First-principles data

HNa3Po (Pm-3m) by r2SCAN meta-GGA -> energy above the ground-state hull 0.0 meV atom⁻¹, cohesive energy per atom 2.26 eV per atom, density 4.16 g/cm³, heat of formation with spin-orbit effects included -0.664 eV per atom
CCo2Zr8 (C2/m) by r2SCAN meta-GGA -> elastic constant C44 50.3 GPa, elastic constant C55 51.1 GPa, elastic constant C66 49.9 GPa, elastic constant C15 -6.3 GPa, elastic constant C25 -14.8 GPa, elastic constant C35 6.1 GPa